First-principles data

formula & space group & method & real part of the dielectric function at 633 nm & absorptive part ε$_{2}$ of the complex permittivity for 633 nm light \\
\hline
GaGeSb & P-3m1 & r²SCAN+rVV10 & 16 & 12 \\